Computed values

Q: What does r2SCAN with spin–orbit coupling give for tetragonal Sc2Rh5AlB2 (scandium rhodium aluminum boride) (P4/mbm) (remark: The undoped crystal's own electrons and holes change the coefficient by 10 μV/K or more up to 10²¹ per cm³ at 300 K, up to 10²¹ at 600 K and up to 10²¹ at 900 K, and the second set's often at heavier doping and lower temperature too. Those values hang on the overlap, and on giving electrons and holes the same relaxation time. r2SCAN can close a real gap. HSE06 gives these bands no gap)?
A: The intrinsic a-axis thermopower at room temperature is 45 uV/K, the intrinsic a-axis thermopower at 600 K is 72 uV/K, the intrinsic a-axis thermopower at 900 K is 80 uV/K, the intrinsic Seebeck coefficient along the c axis at room temperature is 12 uV/K, the intrinsic Seebeck coefficient along the c axis at 600 K is 9 uV/K and the intrinsic Seebeck coefficient along the c axis at 900 K is -4 uV/K.

Task: estimate the HSE06 with spin–orbit coupling result for tetragonal Hf2Pt2GaSb (hafnium platinum gallium antimonide) (I-42d).
Answer: 900 K thermoelectric power (TEP) without doping -32 uV/K

Task: estimate the r2SCAN with spin–orbit coupling result for tetragonal CaCu2Ge2 (calcium copper germanide) (I4/mmm) (remark: The undoped crystal's own electrons and holes change the coefficient by 10 μV/K or more up to 10²¹ per cm³ at 300 K, up to 10²¹ at 600 K and up to 10²¹ at 900 K, and the second set's often at heavier doping and lower temperature too. Those values hang on the overlap, and on giving electrons and holes the same relaxation time. r2SCAN can close a real gap).
Answer: 300 K thermoelectric power (TEP) without doping 2 uV/K, 600 K thermoelectric power (TEP) without doping 4 uV/K and 900 K thermoelectric power (TEP) without doping 5 uV/K

Task: estimate the r2SCAN with spin–orbit coupling result for orthorhombic GeO (Pmn21).
Answer: 600 K thermoelectric power (TEP) without doping -76 uV/K and 900 K thermoelectric power (TEP) without doping -60 uV/K

Q: What does r2SCAN with spin–orbit coupling give for orthorhombic Ag2HgSiO4 (Fmm2) (remark: The undoped crystal's own electrons and holes change the coefficient by 10 μV/K or more up to 10²⁰ per cm³ at 300 K, up to 10²¹ at 600 K and up to 10²¹ at 900 K, and the second set's often at heavier doping and lower temperature too. Those values, of which some even have their sign reversed, hang on the gap, and on giving electrons and holes the same relaxation time. r2SCAN usually makes a gap too narrow. HSE06 gives these bands a gap of 1.09 eV)?
A: The intrinsic Seebeck coefficient along the c axis at room temperature is -98 uV/K, the intrinsic Seebeck coefficient along the c axis at 600 K is -108 uV/K and the intrinsic Seebeck coefficient along the c axis at 900 K is -114 uV/K.

Task: estimate the HSE06 with spin–orbit coupling result for trigonal Sr2Zn2O2TeS (P3m1).
Answer: 900 K thermoelectric power (TEP) without doping -99 uV/K

Q: What does HSE06 with spin–orbit coupling give for BaGe2P2 (P42mc)?
A: The 900 K thermoelectric power (TEP) without doping is -85 uV/K.

Task: estimate the r2SCAN with spin–orbit coupling result for InTeSe3 (P21/m) (remark: The undoped crystal's own electrons and holes change the coefficient by 10 μV/K or more up to 10²¹ per cm³ at 300 K, up to 10²¹ at 600 K and up to 10²¹ at 900 K, and the second set's often at heavier doping and lower temperature too. Those values hang on the overlap, and on giving electrons and holes the same relaxation time. r2SCAN can close a real gap. HSE06 gives these bands no gap).
Answer: Seebeck coefficient α (undoped, direction of maximum σ, T = 300 K) 0 uV/K, Seebeck coefficient α (undoped, direction of maximum σ, T = 600 K) 2 uV/K, Seebeck coefficient α (undoped, direction of maximum σ, T = 900 K) 2 uV/K, zero-doping Seebeck coefficient at room temperature in the second most conductive principal direction 7 uV/K, zero-doping Seebeck coefficient at 600 K in the second most conductive principal direction 19 uV/K and zero-doping Seebeck coefficient at 900 K in the second most conductive principal direction 32 uV/K

Q: What does HSE06 with spin–orbit coupling give for orthorhombic MgOs3B4 (magnesium osmium boride) (Cmcm)?
A: The intrinsic Seebeck coefficient along the c axis at room temperature is 0 uV/K, the intrinsic Seebeck coefficient along the c axis at 600 K is -4 uV/K and the intrinsic Seebeck coefficient along the c axis at 900 K is -5 uV/K.

Task: estimate the r2SCAN with spin–orbit coupling result for monoclinic Ta2PdSe2S4 (C2/m) (remark: The undoped crystal's own electrons and holes change the coefficient by 10 μV/K or more up to 10²⁰ per cm³ at 300 K, up to 10²⁰ at 600 K and up to 10²¹ at 900 K, and the second set's often at heavier doping and lower temperature too. Those values, of which some even have their sign reversed, hang on the overlap, and on giving electrons and holes the same relaxation time. r2SCAN can close a real gap. HSE06 gives these bands no gap).
Answer: Seebeck coefficient α (undoped, direction of maximum σ, T = 300 K) -19 uV/K, Seebeck coefficient α (undoped, direction of maximum σ, T = 600 K) -20 uV/K, Seebeck coefficient α (undoped, direction of maximum σ, T = 900 K) -18 uV/K, zero-doping Seebeck coefficient at room temperature in the second most conductive principal direction -19 uV/K, zero-doping Seebeck coefficient at 600 K in the second most conductive principal direction -31 uV/K and zero-doping Seebeck coefficient at 900 K in the second most conductive principal direction -40 uV/K

Q: What does r2SCAN with spin–orbit coupling give for orthorhombic BaCaMgAsP (Cmc21) (remark: The undoped crystal's own electrons and holes change the coefficient by 10 μV/K or more up to 10¹⁸ per cm³ at 900 K, and the second set's often at heavier doping and lower temperature too. Those values hang on the gap, and on giving electrons and holes the same relaxation time. r2SCAN usually makes a gap too narrow. HSE06 gives these bands a gap of 1.29 eV)?
A: The intrinsic a-axis thermopower at 600 K is -736 uV/K, the intrinsic a-axis thermopower at 900 K is -529 uV/K, the thermoelectric power of the undoped crystal parallel to the b axis at 600 K is -388 uV/K, the thermoelectric power of the undoped crystal parallel to the b axis at 900 K is -286 uV/K, the intrinsic Seebeck coefficient along the c axis at 600 K is 526 uV/K and the intrinsic Seebeck coefficient along the c axis at 900 K is 351 uV/K.

Task: estimate the HSE06 with spin–orbit coupling result for Sr3In4Pb (Cmcm).
Answer: intrinsic Seebeck coefficient along the c axis at room temperature -20 uV/K, intrinsic Seebeck coefficient along the c axis at 600 K -29 uV/K and intrinsic Seebeck coefficient along the c axis at 900 K -20 uV/K

Q: What does r2SCAN with spin–orbit coupling give for rhombohedral CdGa4Sb4S (R3m) (remark: The undoped crystal's own electrons and holes change the coefficient by 10 μV/K or more up to 10¹⁸ per cm³ at 600 K and up to 10¹⁹ at 900 K, and the second set's often at heavier doping and lower temperature too. Those values, of which some even have their sign reversed, hang on the gap, and on giving electrons and holes the same relaxation time. r2SCAN usually makes a gap too narrow. HSE06 gives these bands a gap of 0.55 eV)?
A: The 300 K thermoelectric power (TEP) without doping is -142 uV/K, the 600 K thermoelectric power (TEP) without doping is -94 uV/K and the 900 K thermoelectric power (TEP) without doping is -96 uV/K.

Q: What does r2SCAN with spin–orbit coupling give for tetragonal MoO3 (molybdenum oxide) (P4/nmm) (remark: The undoped crystal's own electrons and holes change the coefficient by 10 μV/K or more up to 10²⁰ per cm³ at 300 K, up to 10²⁰ at 600 K and up to 10²¹ at 900 K, and the second set's often at heavier doping and lower temperature too. Those values, of which some even have their sign reversed, hang on the gap, and on giving electrons and holes the same relaxation time. r2SCAN usually makes a gap too narrow. HSE06 gives these bands a gap of 0.82 eV)?
A: The 300 K thermoelectric power (TEP) without doping is -190 uV/K, the 600 K thermoelectric power (TEP) without doping is -123 uV/K and the 900 K thermoelectric power (TEP) without doping is -100 uV/K.

Q: What does r2SCAN with spin–orbit coupling give for trigonal CaZn2As2 (calcium zinc arsenide) (P-3m1) (remark: The undoped crystal's own electrons and holes change the coefficient by 10 μV/K or more up to 10¹⁸ per cm³ at 900 K, and the second set's often at heavier doping and lower temperature too. Those values hang on the gap, and on giving electrons and holes the same relaxation time. r2SCAN usually makes a gap too narrow. HSE06 gives these bands a gap of 1.18 eV)?
A: The 600 K thermoelectric power (TEP) without doping is -267 uV/K and the 900 K thermoelectric power (TEP) without doping is -201 uV/K.

Task: estimate the r2SCAN with spin–orbit coupling result for monoclinic AuSiAs (C2) (remark: The undoped crystal's own electrons and holes change the coefficient by 10 μV/K or more up to 10¹⁸ per cm³ at 600 K and up to 10¹⁹ at 900 K, and the second set's often at heavier doping and lower temperature too. Those values hang on the gap, and on giving electrons and holes the same relaxation time. r2SCAN usually makes a gap too narrow. HSE06 gives these bands a gap of 0.78 eV).
Answer: 300 K thermoelectric power (TEP) without doping 162 uV/K, 600 K thermoelectric power (TEP) without doping 90 uV/K and 900 K thermoelectric power (TEP) without doping 61 uV/K